| Compound | Space group | Theory | Altermagnetic (AM) stabilisation energy ΔE = min(E<sub>non</sub>-AM) − min(E<sub>AM</sub>) [meV per magnetic atom] |
|---|---|---|---|
| Mn2MoN3 | Cm | DFT-r2SCAN | -10.1 |